1. orthorhombic Tl₂PbAt₄ (Cmmm, orthorhombic): r2SCAN+rVV10 volume per atom 48 Å³ per atom